According to r²SCAN+rVV10, C2/m Ni3Sn4(20-1) on R-3m TlBiS2(0001) has a smallest cross-interface atomic separation of 2.52 Å.
At the r²SCAN+rVV10 level, trigonal SiO2(10-10) on cubic ZrO2(110) shows a smallest cross-interface atomic separation of 1.62 Å.
According to r²SCAN+rVV10, Fm-3m CoSi2(111) on Cmc21 Ag2GeS3(010) has a smallest cross-interface atomic separation of 2.19 Å and a dipole-induced potential shift at the interface of 0.39 eV.
At the r²SCAN+rVV10 level, NiB(110) on LaRhO3(001) shows a smallest cross-interface atomic separation of 1.42 Å and a dipole-induced potential shift at the interface of 0.685 eV.
At the r²SCAN+rVV10 level, Mg(0001) on MoSe2(0001) shows a smallest cross-interface atomic separation of 2.79 Å and a dipole-induced potential shift at the interface of -0.626 eV.
At the r²SCAN+rVV10 level, W2C(010) on FeSe2(010) shows a smallest cross-interface atomic separation of 2.25 Å and a dipole-induced potential shift at the interface of -0.04 eV.
According to r²SCAN+rVV10, AgInTe2(001) on InGaSb2(001) [zincblende (100)], coincidence cell 4 has a min. cross-interface atomic distance of 2.69 Å.
At the r²SCAN+rVV10 level, Sr2Ru3O10(100) on AlInN2(010) [wurtzite (10-10)] shows a smallest cross-interface atomic separation of 2.21 Å and a dipole-induced potential shift at the interface of -1.30 eV.